First-principles data

| crystal | space group | system | theory | remark | result | experimental value |
|---|---|---|---|---|---|---|
| Ti2S3Se | C2/m | on the lattice of Zr2S3Se | rVV10 | without LO-TO splitting | ω_max(Γ) 332 1/cm | - |
| monoclinic Cu2CdGeSe4 | Pc | - | r²SCAN with spin–orbit coupling | The undoped crystal's own electrons and holes change the coefficient by 10 μV/K or more up to 10¹⁸ per cm³ at 300 K, up to 10¹⁹ at 600 K and up to 10²⁰ at 900 K, and the second set's often at heavier doping and lower temperature too. Those values, of which some even have their sign reversed, hang on the gap, and on giving electrons and holes the same relaxation time. r2SCAN usually makes a gap too narrow. HSE06 gives these bands a gap of 0.85 eV | Seebeck coefficient along the maximum-conductivity direction at zero doping and T = 300 K -220 uV/K; Seebeck coefficient along the maximum-conductivity direction at zero doping and T = 600 K -137 uV/K; Seebeck coefficient along the maximum-conductivity direction at zero doping and T = 900 K -132 uV/K; thermopower S at 300 K (undoped, direction of second-highest electrical conductivity) -267 uV/K; thermopower S at 600 K (undoped, direction of second-highest electrical conductivity) -150 uV/K; thermopower S at 900 K (undoped, direction of second-highest electrical conductivity) -118 uV/K | - |
| rhombohedral ZnMn2SnO6 | R3 | - | r²SCAN+U | - | max. phonon frequency 633 1/cm; average phonon frequency ⟨ω⟩ 349 1/cm; T_D derived from the average phonon frequency 670 K; widest gap in the phonon density of states 21 1/cm; zero-point energy (ZPE) 64.9 meV atom⁻¹; specific heat c_v at 298 K 0.496 J/(g K) | - |
| AgCu2TaSe4 | P-42m | interstitial H, in the growth that favours it most | r²SCAN+rVV10 with HSE06 band edges | - | energy of formation for net charge +1 with the electron chemical potential at the VBM 1.23 eV; energy of formation for net charge 0 with the electron chemical potential at the VBM 2.05 eV; energy of formation for net charge -1 with the electron chemical potential at the VBM 3.33 eV | - |
| cubic TaRuSb | F-43m | O substitutional on Sb, at the defect's most favorable μ limit | r²SCAN with HSE06 band edges | further charges may be stable | midgap formation energy 6.09 eV | - |
| hexagonal Y6MnGa2 | P-62m | - | r2SCAN | - | Y 4d electron count per atom (filled states) 2.0; occupied Y 4d band center relative to the Fermi level -1.23 eV; Mn 3d electron count per atom (filled states) 5.5; occupied Mn 3d band center relative to the Fermi level -3.27 eV; Ga 4s electron count per atom (filled states) 1.2; occupied Ga 4s band center relative to the Fermi level -5.93 eV | - |
| IrCoCuAl | - | (110) slab, thickness of about 8 Å, with substitution of the outermost Al by Ni | r2SCAN | - | net magnetization 0.64 Bohr magnetons per atom | - |
| orthorhombic Y2Mg3In3 | Pmmm | - | r2SCAN | - | C11 93.1 GPa; C12 24.7 GPa; C13 49.7 GPa; C22 95.4 GPa; C23 35.9 GPa; C33 88.1 GPa | - |
| (2 1 1) tetragonal YPd4Si2 surface | P42/mnm | - | r2SCAN | - | meta-GGA (r2SCAN) adsorption energy for *H -0.47 eV; CO adsorption energy (r2SCAN) -1.606 eV; atomic hydrogen adsorption energy minus CO adsorption energy from the r²SCAN meta-GGA 1.14 eV | - |
| (11-20) rhombohedral KBiSTe surface | R3m | 6.4 Å thick film | PET-OMAD-S (machine-learned potential) | - | γ_surf 0.46 J/m² | - |
| monoclinic Ba2SbSnAs | P21/m | - | r²SCAN+rVV10 | doubtful: the gap is so narrow that the bands may be crossed or inverted | calculated direct gap E_g,dir 0.509 eV | - |
| monoclinic HfTiO4 | P2/c | - | r2SCAN | - | electron Fröhlich coupling constant 3.73; stabilisation energy of the electron polaron 303 meV; hole Fröhlich coupling constant 2.99; hole polaron binding energy 240 meV; average LO phonon energy 77 meV | - |
| beta-cristobalite SiO2 | I-42d | +1.5% [110]/[001] shear strain | r2SCAN | - | calculated VBM–CBM gap 6.51 eV | unstrained SiO2 (quartz, P3121): band gap = 9.0 eV (approximate) |
| melt-quenched amorphous Ga2O3-In2O3-ZnO-SnO2 (molar ratio 32.8:19.8:27.5:19.8) | - | - | r²SCAN with HSE06's shift | a learned potential made the glass | index of refraction at 633 nm 1.997 | - |
| rhombohedral Ra2MnB6O12 | R-3 | - | r²SCAN+U | - | net magnetization 0.24 Bohr magnetons per atom | - |
| tetragonal MnFe2Ni3 | P4/nmm | - | r2SCAN | doubtful: it relaxed to a cell whose proportions differ from the given one's by over 8% | average volume per atom 11.6 Å³ per atom | - |
| orthorhombic CaSc5In6 | Immm | - | r2SCAN | - | Ca-3d N(E_F) per eV per Ca atom 0.29; Sc-3d N(E_F) per eV per Sc atom 0.90; In-5s N(E_F) per eV per In atom 0.037; In-5p N(E_F) per eV per In atom 0.16 | - |
| orthorhombic Sr2CeO4 | Pbam | - | r2SCAN | - | electron mass parallel to the c-axis 13 m_0 | - |
| tetragonal MoPd14Cu | P4/mmm | - | r2SCAN | - | lightness (L*) 87; a* (CIELAB colour) 1; b* (CIELAB color) 4; chroma in the CIE L*a*b* colour space 4 | - |
| W3Te2Se4 | P-6m2 | - | r²SCAN and r²SCAN+rVV10 | - | static ε_r 12.7 | - |
| Pm-3m Sr3BiN(110)/P63mc AlN(11-20) | - | - | r²SCAN+rVV10 with HSE06 band edges | - | VBO (Sr3BiN − AlN) 3.86 eV; CBO (Sr3BiN − AlN) -1.06 eV | - |
| Ti3VN4 | Pm-3m | at 600 K | r2SCAN | - | median mean free path Λ of thermal energy carriers 95 nm; median speed of heat-carrying phonons 5.3 km s⁻¹; median τ of heat-carrying phonons 15 ps | - |
| hexagonal Y3CuGeSe7 | P63 | Y-on-Ge antisite defect | r²SCAN with HSE06 band edges | further charges may be stable | number of unpaired electrons (q = 0) 1; number of unpaired electrons (q = -1) 0.00 | - |
| melt-quenched amorphous Si71H19O10 (ρ = 2.207 g/cm³) | - | - | r²SCAN+rVV10 | a learned potential made the glass | electronic dielectric constant 11.8; zero-frequency dielectric constant 13.6 | - |